Computed values

1. SnIn2As3 (Imm2): r²SCAN+rVV10 Fermi-level density of states 0.20 per eV per atom
2. Bi2AuBa5O (P4/mmm): r²SCAN+rVV10 Fermi-level density of states 0.31 per eV per atom